{"compound": "BaRhCuZn", "space_group": "R3m", "method": "r2SCAN meta-GGA", "Ba 5p PDOS per atom integrated over occupied states": 6.0, "normalized first moment of the occupied Ba 5p projected density of states about E_F [eV]": -13.88, "Rh 4d PDOS per atom integrated over occupied states": 8.9, "normalized first moment of the occupied Rh 4d projected density of states about E_F [eV]": -1.98, "Cu 3d PDOS per atom integrated over occupied states": 9.8, "normalized first moment of the occupied Cu 3d projected density of states about E_F [eV]": -3.00}
{"compound": "Ag2Cu5", "space_group": "I4/mmm, #139", "method": "r2SCAN meta-GGA", "Cu 3d PDOS per atom integrated over occupied states": 9.8, "normalized first moment of the occupied Cu 3d projected density of states about E_F [eV]": -2.89, "Ag 4d PDOS per atom integrated over occupied states": 9.9, "normalized first moment of the occupied Ag 4d projected density of states about E_F [eV]": -5.01}